DFT results

an optimally tuned hybrid (PBE-based) predicts that tetragonal CaAgTeF in P4/nmm, tetragonal has an optimally tuned short-range exact-exchange fraction of 29.9 % and a spread of the Wannier function used for tuning of 2.93 Å².
an optimally tuned hybrid (PBE-based) predicts that SnGeS4 in I-4 has an optimally tuned short-range exact-exchange fraction of 27.2 % and a spread of the Wannier function used for tuning of 2.04 Å².
an optimally tuned hybrid (PBE-based) gives orthorhombic PdSeS in P212121, orthorhombic an optimally tuned short-range exact-exchange fraction of 17.7 % and a spread of the Wannier function used for tuning of 1.22 Å².